Simulation summary

crystal & space group & system & method & remark & result \\
\hline
orthorhombic Ca3SbTe & Cmce & - & r2SCAN+rVV10 & - & mh* along b 0.66 m₀; a-axis hole mass mh,a 0.91 m₀; mh* along c 1.2 m₀ \\
triclinic Zn2FeTeO6 & P1 & - & r2SCAN+U & - & volume per atom 10.9 Å3/atom \\
AuCuSc2Te4 & I-42m & on the lattice of AuCuIn2Te4 & HSE06 & - & calculated E_gap 1.58 eV \\
tetragonal ordered In0.5Al0.5Sb & P-4m2 & point defect V_Al & r2SCAN+rVV10 with HSE06 band edges & further charges may be stable & number of unpaired spins in charge state +1 0.00; number of unpaired spins in charge state -2 1; number of unpaired spins in charge state -3 0.00 \\
monoclinic Mg2Ge2As3P & C2 & point defect Fe_i & r2SCAN, against HSE06's band edges & - & donor ionization energy 0.71 eV; deepest defect level measured from the nearest band edge 0.71 eV \\
LaPd2Ga5 & Immm & - & r²SCAN & - & absolute value of the nuclear quadrupole coupling constant of palladium 21.1 MHz; position of the highest-frequency peak in the palladium NQR spectrum 6.24 MHz \\
monoclinic ordered Cd0.5Zn0.5Te & Cm & - & r2SCAN+rVV10 & - & slope of Eg versus pressure 78.7 meV/GPa; calculated volume deformation potential of the band gap aV -3.65 eV; calculated volume deformation potential of the minimum direct band gap -3.65 eV; bulk modulus (K) 46.4 GPa \\
tetragonal TaPd6Cu & P4/mmm & - & r²SCAN & - & K0 197 GPa \\